First-principles data

Q: What does PBEsol+DMFT at 600 K, paramagnetic give for Ru2O5 (space group C2/c)?
A: The m*/m_DFT from DMFT is 1.32, the γ_DMFT per f.u. is 12.2 mJ/(mol K²), the max. local √⟨m_z²⟩ (DMFT) is 1.71 μB, the DMFT long-time local moment along one axis in the paramagnetic state, maximum over sites is 0.35 μB and the DMFT gap in the paramagnetic phase is 0.0 eV.

Q: What does PBEsol+DMFT at 600 K, paramagnetic give for Nb3Sr2Li2O10 (space group I4/mmm)?
A: The m*/m_DFT from DMFT is 1.16, the γ_DMFT per f.u. is 12.3 mJ/(mol K²), the instantaneous on-site magnetic moment m_inst (DMFT) is 1.424 μB, the local magnetic moment at long times in dynamical mean-field theory is 0.19 μB and the DMFT gap in the paramagnetic phase is 0.0 eV.